At the SCAN level, MgZnO2 in P4/mmm shows an alloy formation enthalpy from the Fm-3m parent compounds MgO and ZnO of -5.685 meV atom⁻¹.